Task: estimate the r2SCAN+rVV10 shifted to the HSE06 gap result for I2K (C2/m, #12).
Answer: calculated E_onset − Eg 0.01 eV, direct absorption onset at α = 10 μm⁻¹ 2.42 eV, direct optical absorption coefficient α at λ = 589 nm 0.00 per μm and maximum theoretical PV efficiency for a 0.5-micrometer-thick absorber (direct absorption only) 14.4 %